DFT results

crystal, symmetry, method, result
CoO4SrY, I4mm, MACE-MPA-0 (machine-learned potential), volume of the conventional unit cell 175.1 Å³; number of atoms in the cell 14
Rb2MnCl4 (dirubidium manganese tetrachloride), I4/mmm, r2SCAN+rVV10, cell volume (14 atoms) 398.9 Å³
AlIn2N3, I-4m2, PBE, conventional cell volume (Z = 2) 168.6 Å³
B3Hf5N2Zr, P1, r2SCAN, volume of the unit cell 156.1 Å³; number of atoms in the cell 11
InLaO, P4/nmm, r2SCAN, cell volume V (Z = 2) 148.7 Å³
BaMg12SrZn8, P-6m2, PET-OMAD-S (machine-learned potential), volume of the conventional unit cell 465.8 Å³; number of formula units Z 1
Ag2CsSrTe4, I4mm, r2SCAN+rVV10, unit cell volume (Z = 2) 508.6 Å³
HfNa2Se6Y2, C2/m, r2SCAN+rVV10, unit cell volume (22 atoms) 574.9 Å³
CdSiZn, P-6m2, PBE, cell volume V (Z = 3) 174.9 Å³; volume per atom 19.43 Å³
GaNi4Ti, F-43m, BEEF-vdW, unit-cell volume (24 atoms) 299.6 Å³
O6Si2Zr, C222, PBEsol, unit-cell volume (Z = 2) 308.4 Å³; volume per atom 17.13 Å³
Ir2RhTi4, R-3m, r2SCAN, unit-cell volume (hexagonal axes) 340.0 Å³; number of atoms in the cell 21